Simulation summary

formula	space group	case	method	result
rubidium cerium manganese sulfide (Rb3Ce2MnS6)	#12	-	r2SCAN+rVV10	E_hull 42 meV per atom; cohesive energy 4.54 eV per atom; Fermi-level density of states 0.93 per eV per atom; γ_bare 26.3 mJ/(mol K²); crystal density 4.00 g cm⁻³
tungsten titanium tantalum oxide (WTiTa2O8)	#8	fixed WTiV2O8 cell	PBEsol+DMFT	γ 3.59 mJ/(mol K²)